Simulation summary

Compound & Symmetry & Theory & Result \\
\hline
In2PAs & P3m1 & LDA & unit-cell volume 103.3 Å³; number of formula units Z 1 \\
EuGe2-type calcium disilicide & - & GGA-PBE & conventional cell volume (Z = 1) 64.80 Å³; volume per atom 21.60 Å³ \\
tetragonal Sn2AuInAg2 & P-4m2, No. 115 & HSE & cell volume (6 atoms) 141.9 Å³ \\
hexagonal Sn2CuTi6 & P-62m, No. 189 & BEEF-vdW & unit cell volume (9 atoms) 161.8 Å³; volume per atom 17.98 Å³ \\
monoclinic AlVO4 (aluminum vanadate) & P2_1/c, No. 14 & r²SCAN & unit cell volume (Z = 4) 400.6 Å³ \\
rhombohedral TlGaF6 & R-3, No. 148 & TPSSh & unit cell volume (hexagonal axes) 341.9 Å³; number of formula units Z 3 \\
rhombohedral MnLi8O6 & R-3, No. 148 & r²SCAN & conventional cell volume (hexagonal axes) 355.5 Å³; number of formula units Z 3; volume per atom 7.900 Å³ \\
tetragonal AlKTe2 & I4/mcm, No. 140 & r²SCAN+rVV10 & unit cell volume 507.2 Å³; number of formula units Z 4 \\